compound & space group & case & theory & result \\
\hline
CsEuPSe$_{4}$ & No. 11 & - & r²SCAN+rVV10 & elastic stiffness constant C$_{11}$ 28.5 GPa; elastic stiffness constant C$_{12}$ 9.5 GPa; elastic stiffness constant C$_{13}$ 9.8 GPa; elastic stiffness constant C$_{22}$ 50.9 GPa; elastic stiffness constant C$_{23}$ 10.5 GPa; elastic stiffness constant C$_{33}$ 35.8 GPa \\
NbTa2Pt2Al4 & C222 & at 4 GPa & rVV10 & electronic density of states near the Fermi level (within about 0.2 eV) 0.818 states/eV per atom \\
Ba$_{3}$Sr$_{3}$Mg$_{2}$ & No. 71 & (010) surface, slab thickness = 8.9 Å & DFT-PBEsol & electronic density of states near the Fermi level (within about 0.2 eV) 1.352 states/eV per atom \\
Y$_{2}$CrNiSi$_{2}$C & No. 8 & - & r²SCAN + spin-orbit coupling & magnetic polarization J (spin only) 0.15 T \\
Sc$_{3}$IrAg & No. 63 & - & DFT-r2SCAN & mean Bader atomic volume of scandium 13.3 Å³; mean Bader atomic volume of iridium 31.2 Å³; mean Bader atomic volume of silver 24.3 Å³ \\
In2B3N3P2 & I-4m2 & - & DFT-PBEsol & reflectance at 589 nm 62.90 %; index of refraction n for 193 nm light 1.365; extinction coefficient at 193 nm 1.600 \\
LaNiPN & No. 129 & - & DFT-r2SCAN & Ni quadrupolar coupling magnitude 1.84 MHz; highest ν$_{NQR}$(Ni) 0.922 MHz; principal EFG component V$_{zz}$ at the P site 4.19 ×10²¹ V/m²; EFG asymmetry (P) 0.00; principal EFG component V$_{zz}$ at the N site 2.61 ×10²¹ V/m²; EFG asymmetry (N) 0.00 \\
Zn2Sn2AsP3 & C2 & electrons & r²SCAN + spin-orbit coupling & (S²σ/τ)_max at room temperature 14 ×10¹⁰ W/(m K² s); (S²σ/τ)_max at T = 600 K 53 ×10¹⁰ W/(m K² s); (S²σ/τ)_max at T = 900 K 99 ×10¹⁰ W/(m K² s) \\
Sr$_{2}$ZnGe$_{2}$O$_{7}$ melilite & - & - & DFT-r2SCAN & c$_{V}$(298 K) 0.464 J/(g K) \\
CdInPSe & No. 160 & - & DFT-r2SCAN & length of lattice vector a 4.230 Å; c-axis lattice parameter 21.06 Å; crystallographic density D$_{x}$ 5.148 g/cm3; average nearest-neighbor distance 2.573 Å \\
Li$_{5}$AgHg$_{3}$Sb$_{4}$ & No. 115 & - & r²SCAN+rVV10 & crystallographic density D$_{x}$ 7.12 g/cm3; energy above the convex hull of competing phases 16 meV per atom; cohesion energy 2.26 eV/atom; density of states at the Fermi level 0.06 per eV per atom \\
Ni$_{12}$IrZn$_{3}$ & No. 123 & - & DFT-r2SCAN & Ir spin moment magnitude (with SOC) 0.71 Bohr magnetons; total spin moment (SOC included) 6.84 μB per formula unit \\